First-principles data

HSE predicts that Mn on the Ga site (Mn_Ga) in a-In–Ga–Zn–O (14.3 at.% In, 14.3 at.% Ga, 14.3 at.% Zn and 57.1 at.% O) (remark: this method missed its lab check; a learned potential made the glass) has a standard deviation over sites of the vertical level above valence band (charge +1 to 0) of 0.21 eV, a standard deviation over sites of the vertical level above valence band (charge 0 to +1) of 0.14 eV and a standard deviation over sites of the vertical level above valence band (charge -1 to 0) of 0.48 eV.